DFT results

crystal, space group, system, theory, remark, result
Y2SeS2, Immm, -, r2SCAN+rVV10 and r2SCAN, -, electron Fröhlich coupling constant 1.41; electron-polaron binding energy Eb 53 meV; electron polaron mass 0.62 m_e; Fröhlich coupling constant α for holes 1.76; polaron binding energy for holes 66 meV; m* (hole polaron) 1.0 m_e
CrRbTe2, "R3m, rhombohedral", -, HSE06 hybrid DFT, -, calculated energy gap 0.79 eV
Sr2MgZn3Ga4, P-4m2, -, r2SCAN meta-GGA, -, elastic constant C11 98.9 GPa; elastic constant C12 20.8 GPa; elastic constant C13 39.7 GPa; elastic constant C33 94.4 GPa; elastic constant C44 40.2 GPa; elastic constant C66 32.4 GPa
Mo2RhTa6, "C2/m, monoclinic", -, r2SCAN meta-GGA, -, elastic constant C44 119 GPa; elastic constant C55 107 GPa; elastic constant C66 116 GPa; elastic constant C15 3.8 GPa; elastic constant C25 7.6 GPa; elastic constant C35 4.6 GPa
Co2MnSe4, C2/m, -, r2SCAN meta-GGA, -, magnetic polarization J 0.46 T; Fermi-level spin polarization 100 %
CaSiSr, "Pnma, orthorhombic", -, r2SCAN meta-GGA, without LO-TO splitting, highest Γ-point phonon frequency 245 cm⁻¹
Ca2SiF8, C2/m, "(001) surface, ending in Ca over 3 F", r2SCAN meta-GGA, -, surface energy per unit area 0.61 J/m²
AlMg2Pt2, "C2/c, monoclinic", -, r2SCAN meta-GGA, -, 400–700 nm absorption cross section per volume of a sphere in water in the small-particle limit 21 μm²/μm³; 700–1350 nm absorption cross section per volume of a sphere in water in the small-particle limit 5.5 μm²/μm³
Ni2VSe4, P-42m, -, r2SCAN+rVV10, -, ħω_p 0.66 eV; root-mean-square Fermi velocity 2.19 ×10⁵ m/s; resistivity–mean free path product (ρλ) 272 ×10⁻¹⁶ Ω m²; smallest principal plasma frequency 0.05 eV; maximum plasma frequency 0.80 eV; ρλ product along the best axis 182 ×10⁻¹⁶ Ω m²
HgTe2Zn, "Pna21, orthorhombic", -, r2SCAN+rVV10, -, "m*h,a 0.60 m_e; hole mass along the b-axis 0.62 m_e; hole mass parallel to the c-axis 0.98 m_e"
Rb2AgNbSe4, Fddd, -, HSE06 hybrid DFT, -, calculated energy gap 2.60 eV
defect chalcopyrite ZnGa2Se4, I-4, "N on Se's site, in the growth that favours it most", r2SCAN with HSE06 band edges, further charges may be stable, formation energy ΔEf with the Fermi level at the center of the bandgap 2.18 eV